Calculations on Ba2OS (space group No. 36) with r2SCAN+rVV10 yield a cell volume V (Z = 4) of 475.5 Å³ and a volume per atom of 29.72 Å³.